Calculated properties

1. Zr, (111) film, about 10 Å thick, with Ta for the outermost Zr: PW91 calculated band gap 0.00 eV
2. TiCrAs2 [P-3m1, #164]: r²SCAN calculated band gap 0.00 eV
3. half-Heusler YNiSb, +3% uniaxial strain along [001]: GW (G0W0 from PBE) calculated band gap 0.79 eV
4. CaPt3P [P4/nmm, #129]: r2SCAN+rVV10 calculated band gap 0.00 eV; vs experiment: band gap = 0 eV (antiperovskite-based tetragonal, a metal, no gap)
5. SrMgZnN2 [P2_1/c, #14]: HSEsol calculated band gap 2.39 eV
6. AuCu3Sn4 [C2/m, #12], +1.6% biaxial strain in the (001) plane: PBE calculated band gap 0.00 eV
7. fluorite-type NbH2 [Fm-3m], +2.4% uniaxial strain along [001], other dimensions held: PBE calculated band gap 0.00 eV
8. Sr3PbTe4 [Pm-3m, #221]: WC calculated band gap 1.31 eV
9. BN [P6_3/mmc, #194]: LDA calculated band gap 1.57 eV; vs experiment: BN (phase not stated): band gap = 6.0 eV (indirect)
10. K6Ti2O7 [P21/c]: HSE06 calculated band gap 5.13 eV
11. B2S2O9 [C2, #5]: HSE06 calculated band gap 9.09 eV
12. Pb3S2I2 [C2/m, #12]: DD-r2SCANH with spin-orbit coupling calculated band gap 1.62 eV
13. cubic perovskite CsCdF3 [Pm-3m], +2.4% shear strain between [001] and [110]: HSE06@PBE calculated band gap 5.21 eV
14. LuOCl [C2/m, #12]: DD-r2SCANH with spin-orbit coupling calculated band gap 7.88 eV
15. zinc-blende ZnS [F-43m]: TPSS calculated band gap 2.29 eV; vs experiment: band gap = 3.6 eV (sphalerite)
16. LaVN3 [Pm-3m, #221]: PBE calculated band gap 0.00 eV